* Sr3CaPb12 intermetallic [Im-3m]: r²SCAN unit cell volume (32 atoms) 995.8 Å³, volume per atom 31.12 Å³
* FePdAl2 intermetallic [P4/mmm]: GGA-PBEsol unit cell volume 50.52 Å³, number of atoms in the cell 4
* TiNi4As2 [P42/mnm]: PET-OMat-S (machine-learned potential) unit cell volume (14 atoms) 180.8 Å³
* Mo6AlSi (molybdenum aluminum silicide) [P4/mmm]: GGA-PBEsol unit cell volume (Z = 1) 118.9 Å³
* BeZn4Se5 (beryllium zinc selenide) [I-4m2]: PET-OMAD-S (machine-learned potential) unit cell volume (20 atoms) 424.3 Å³, volume per atom 21.22 Å³
* Cu3In2Sn3 [R-3m]: r²SCAN unit cell volume (hexagonal axes, 24 atoms) 498.1 Å³, volume per atom 20.75 Å³
* CsVBr3 (cesium vanadium bromide) [P63/mmc]: r2SCAN+U+rVV10 unit cell volume (10 atoms) 309.7 Å³
* VTiCoSi2 (vanadium titanium cobalt silicide) [I-4m2]: PET-OMat-S (machine-learned potential) unit cell volume 141.3 Å³, number of atoms in the cell 10
* Hf1 Se1 Te3 [Ama2]: SevenNet-l3i5 (machine-learned potential) unit cell volume (Z = 4) 624.0 Å³, volume per atom 31.20 Å³
* C12H11N3OS [P-1]: r2SCAN+rVV10 unit cell volume 529.8 Å³, number of formula units Z 2, volume per atom 9.460 Å³
* Ge2 O8 Si1 Sn1 [P3m1]: MACE-MPA-0+D3(BJ) (machine-learned potential) unit cell volume (12 atoms) 263.9 Å³
* Pd6Au5Ge [Immm]: r²SCAN unit cell volume (Z = 2) 385.0 Å³, volume per atom 16.04 Å³
* Cs1 H2 O4 Sb1 [P21]: revPBE unit cell volume 316.6 Å³, number of formula units Z 2
* ScAgV2O7 [C2]: r²SCAN unit cell volume 302.1 Å³, number of atoms in the cell 22
* Cu2Mg2ZnO5 (copper magnesium zinc oxide) [C2/m]: r²SCAN unit cell volume 194.4 Å³, number of atoms in the cell 20, volume per atom 9.720 Å³
* Cl1 Cu1 Hg1 Se1 [Pbam]: r2SCAN+rVV10 unit cell volume 370.7 Å³, number of atoms in the cell 16
* Ta [Fm-3m]: GGA-PBE unit cell volume (4 atoms) 75.37 Å³
* MgHfP2 [R-3m]: LDA unit cell volume (hexagonal axes) 214.0 Å³, number of formula units Z 3
* O5 Sb2 [C2/c]: r2SCAN+D3(BJ)-ATM unit cell volume 320.5 Å³, number of formula units Z 4
* SrCuGe3 [I4mm]: HSE12s unit cell volume (Z = 2) 202.5 Å³
* As1 Li5 O1 [F-43m]: GGA-PBEsol unit cell volume (28 atoms) 419.4 Å³
* Br1 H1 Sr1 [P4/nmm]: r2SCAN+rVV10 unit cell volume (Z = 2) 128.0 Å³, volume per atom 21.34 Å³
* La3Co2Ge4 (lanthanum cobalt germanide) [C2/m]: SevenNet-0 (machine-learned potential) unit cell volume (Z = 2) 385.5 Å³, volume per atom 21.41 Å³
* FePtNi2 intermetallic [Pmmm]: SevenNet-l3i5 (machine-learned potential) unit cell volume (4 atoms) 49.41 Å³, volume per atom 12.35 Å³
* MgHg2CdSe4 (magnesium mercury cadmium selenide) [I-42m]: r2SCAN+rVV10 unit cell volume (16 atoms) 448.8 Å³
* CsTlK2I4 (cesium thallium potassium iodide) [P2/m]: r²SCAN unit cell volume 383.3 Å³, number of atoms in the cell 8
* Pb3O4 (lead oxide) [Pbam]: r²SCAN unit cell volume 238.6 Å³, number of atoms in the cell 14
* NiAl4 [I4/m]: EAM (force field) unit cell volume (10 atoms) 142.1 Å³
* CsFeO2 (cesium iron oxide) [Pnma]: GGA-PBE unit cell volume (Z = 4) 303.2 Å³
* Sr7Sn3O2 [Cmmm]: r²SCAN unit cell volume (Z = 2) 681.1 Å³
* Sc4HfTiIn6 [I4/mmm]: r²SCAN unit cell volume (24 atoms) 517.8 Å³, volume per atom 21.58 Å³
* Ta4GaSiB4 [P2/c]: r²SCAN unit cell volume (20 atoms) 233.6 Å³